Co₂MgGe₂ (space group I4/mmm); r2SCAN meta-GGA; enthalpy of formation: -0.1 eV/atom
TiVO4 (space group Cmc21); r2SCAN+rVV10; enthalpy of formation: -3.0 eV/atom
Mn₅B₁₆ (space group P2/m); r2SCAN meta-GGA; enthalpy of formation: -0.2 eV/atom
SrKI₃ (space group Cmcm); r2SCAN+rVV10; enthalpy of formation: -1.9 eV/atom